Simulation summary

We ran PET-OMat-S (machine-learned potential) on ZnBeSeTe (No. 156) and found that its unit-cell volume is 92.71 Å³, its number of formula units Z is 1 and its volume per atom is 23.18 Å³.
We ran HSE06 on Cd2PbS3 (No. 156) and found that its unit-cell volume is 342.4 Å³ and its number of formula units Z is 2.
When Pb2Si3C2Ge3 (No. 160) is calculated with PET-OMat-S (machine-learned potential), the unit-cell volume (hexagonal axes) is 609.2 Å³ and the number of formula units Z is 3.
When α-Ti (P63/mmc) is calculated with AM05, the unit-cell volume (2 atoms) is 33.50 Å³ and the volume per atom is 16.75 Å³.
We ran rev-vdW-DF2 on VS2 (P-6m2) and found that its unit-cell volume is 157.7 Å³, its number of formula units Z is 3 and its volume per atom is 17.52 Å³.
When ZnAgMn2 (No. 123) is calculated with PBEsol, the unit-cell volume is 56.42 Å³ and the number of formula units Z is 1.
When In2Ir2O7 (Fd-3m) is calculated with PET-OMat-S (machine-learned potential), the unit-cell volume is 1043 Å³ and the number of atoms in the cell is 88.
When ordered In1.5Ga0.5S2Te (No. 8) is calculated with HSE06, the unit-cell volume (20 atoms) is 600.2 Å³.
When Ru3NbSi2 (No. 123) is calculated with r²SCAN, the unit-cell volume is 80.63 Å³ and the number of atoms in the cell is 6.
When YRhTiO5 (Pbam) is calculated with r²SCAN, the unit-cell volume (Z = 4) is 360.3 Å³.
We ran CHGNet 0.3.0 (machine-learned potential) on BaSrCdO3 (Imm2) and found that its unit-cell volume (12 atoms) is 218.3 Å³.
When NiTe3 (C2/m) is calculated with r²SCAN+rVV10, the unit-cell volume (24 atoms) is 595.4 Å³.
When spinel disodium molybdate is calculated with CHGNet 0.3.0 (machine-learned potential), the unit-cell volume is 790.4 Å³ and the number of formula units Z is 8.
We ran r²SCAN+rVV10 on Ir2IBr5 (No. 1) and found that its unit-cell volume is 219.6 Å³ and its number of formula units Z is 1.
We ran PBEsol on CaMg3O12 (C2) and found that its unit-cell volume (32 atoms) is 319.3 Å³ and its volume per atom is 9.978 Å³.
When Ba2SeH2 (P-3m1) is calculated with PBE0-1/3, the unit-cell volume is 135.7 Å³ and the number of atoms in the cell is 5.
When ordered Ba0.5Sr2.5Au2Zn2As4 (No. 12) is calculated with PBEsol, the unit-cell volume is 1045 Å³ and the number of atoms in the cell is 44.
When ScY3B8 (No. 191) is calculated with PBEsol, the unit-cell volume is 136.2 Å³ and the number of formula units Z is 1.
We ran PBEsol on PbRbK3P2 (No. 160) and found that its unit-cell volume (hexagonal axes, 21 atoms) is 804.9 Å³.
We ran HSE06 on Hg2GeTe4 (No. 121) and found that its unit-cell volume is 493.3 Å³ and its number of formula units Z is 2.
When rubidium chlorate (No. 160) is calculated with r²SCAN+rVV10, the unit-cell volume (hexagonal axes, 15 atoms) is 248.0 Å³.
We ran vdW-DF-cx on rhombohedral graphite (carbon) and found that its unit-cell volume (hexagonal axes, 6 atoms) is 51.39 Å³ and its volume per atom is 8.566 Å³.
We ran r²SCAN+rVV10 on HfAsS4 (No. 6) and found that its unit-cell volume is 274.2 Å³ and its number of atoms in the cell is 12.
When β-Fe2PO5 is calculated with SCAN+rVV10 (remark: not the ground state), the unit-cell volume is 354.2 Å³ and the number of formula units Z is 4.
When magnesium germanium diarsenide (No. 33) is calculated with r²SCAN+rVV10, the unit-cell volume (Z = 4) is 392.0 Å³.
When HfInAuO5 (No. 4) is calculated with r²SCAN, the unit-cell volume (Z = 4) is 402.9 Å³.
We ran r²SCAN on lacroixite (NaAlPO4F) and found that its unit-cell volume is 327.7 Å³, its number of formula units Z is 4 and its volume per atom is 10.24 Å³.
When ZrIn2Br6 (No. 148) is calculated with optB88-vdW, the unit-cell volume (hexagonal axes) is 873.5 Å³ and the number of formula units Z is 3.
When Y3Mg2Ir2PdZn (Amm2) is calculated with r²SCAN, the unit-cell volume is 362.9 Å³ and the number of formula units Z is 2.
We ran PBE+D3(BJ) on Mo3NbS3Se2Te3 (No. 6) and found that its unit-cell volume (12 atoms) is 248.1 Å³.
We ran r²SCAN on Ca3NaSi2N5 (No. 15) and found that its unit-cell volume is 1127 Å³ and its number of atoms in the cell is 88.
We ran PET-OMat-S (machine-learned potential) on NiCoGeSi (No. 6) and found that its unit-cell volume (8 atoms) is 101.6 Å³ and its volume per atom is 12.70 Å³.